Calculated properties

Cu$_2$SbFe$_3$O$_8$ (#166)
functional: PBE+U
volume of the unit cell (hexagonal axes, 42 atoms): 489.7 Å³

YZn$_2$Ga$_6$ (#191)
functional: PBEsol
volume of the unit cell (Z = 1): 162.0 Å³

Th$_3$Ir$_3$Pd$_2$ (#63)
functional: r²SCAN
volume of the unit cell: 673.0 Å³
number of atoms in the cell: 32
volume per atom: 21.03 Å³

Cu$_3$Al (#59)
functional: PET-OMat-S (machine-learned potential)
volume of the unit cell (Z = 2): 98.84 Å³
volume per atom: 12.35 Å³

Ba$_2$Pd$_2$Al (#43)
functional: rev-vdW-DF2
volume of the unit cell (40 atoms): 1089 Å³

BaSrAuSb (#216)
functional: rSCAN
volume of the unit cell (Z = 4): 531.4 Å³

Hg2BeTe3 (P3m1)
functional: MACE-MPA-0 (machine-learned potential)
volume of the unit cell (Z = 1): 192.0 Å³

B4PSb3 (Cm)
functional: PBEsol
volume of the unit cell (16 atoms): 258.9 Å³
volume per atom: 16.18 Å³

In$_4$P$_3$Cl$_3$ (#8)
functional: PBE
volume of the unit cell: 539.3 Å³
number of atoms in the cell: 20
volume per atom: 26.97 Å³

Na$_3$TaTe$_4$ (#215)
functional: r²SCAN
volume of the unit cell (8 atoms): 431.0 Å³

Zr$_6$FeTe$_2$ (#189)
functional: RPBE
volume of the unit cell: 195.1 Å³
number of formula units Z: 1

Ca$_2$PbCl$_6$ (#162)
functional: LDA
volume of the unit cell: 239.9 Å³
number of atoms in the cell: 9

NaLiS (#198)
functional: vdW-DF3-opt2
volume of the unit cell: 242.5 Å³
number of formula units Z: 4
volume per atom: 20.21 Å³

Zr$_4$Ta$_2$SiC$_4$ (#12)
functional: HSE06
volume of the unit cell: 318.2 Å³
number of formula units Z: 2
volume per atom: 14.46 Å³

Hf$_2$ON$_2$ (#166)
functional: HSE06
volume of the unit cell (hexagonal axes): 221.2 Å³
number of formula units Z: 3

Ta3Te4 (P63/m)
functional: r²SCAN+rVV10
volume of the unit cell (14 atoms): 359.5 Å³

Y$_2$RuZn$_6$ (#164)
functional: r²SCAN
volume of the unit cell (Z = 1): 156.5 Å³
volume per atom: 17.39 Å³

InGaBi$_2$S$_2$ (#8)
functional: r²SCAN+D3(BJ)
volume of the unit cell: 343.0 Å³
number of atoms in the cell: 12
volume per atom: 28.58 Å³

Al4PAsSb2 (I-42m)
functional: B1WC
volume of the unit cell: 398.3 Å³
number of formula units Z: 2

SiGe (Cm)
functional: Tersoff (force field)
volume of the unit cell: 340.4 Å³
number of formula units Z: 8

hcp Cu
functional: PBEsol
volume of the unit cell (2 atoms): 22.73 Å³

LaY3N4 (P4/nmm)
functional: PBEsol
volume of the unit cell: 245.1 Å³
number of atoms in the cell: 16

LaPd$_5$ (#191)
functional: SCAN
volume of the unit cell: 109.4 Å³
number of atoms in the cell: 6
volume per atom: 18.23 Å³

KBiO$_3$ (#167)
functional: HSE06
volume of the unit cell (hexagonal axes, Z = 12): 1025 Å³

Pd6Cu2B (Fm-3m)
functional: mBEEF
volume of the unit cell (36 atoms): 490.7 Å³

Pb$_3$ZnS$_4$ (#123)
functional: r²SCAN
volume of the unit cell (Z = 1): 197.8 Å³

Ca$_2$HfZrSb$_4$ (#10)
functional: MS-PBEl
volume of the unit cell: 226.0 Å³
number of formula units Z: 1

NiNb$_2$S$_4$Se$_2$ (#12)
functional: rVV10
volume of the unit cell (Z = 2): 366.3 Å³

Sr$_6$TeSe$_2$I$_6$ (#12)
functional: HSE06+D3
volume of the unit cell: 1220 Å³
number of atoms in the cell: 30

cubic Ag2O (Pn-3m)
functional: LDA
volume of the unit cell (6 atoms): 99.87 Å³

Zn$_2$Pb (#227)
functional: LDA
volume of the unit cell (Z = 8): 451.6 Å³

MgFeGe(PO$_4$)$_3$ (#161)
functional: r²SCAN+U
volume of the unit cell (hexagonal axes, Z = 6): 1254 Å³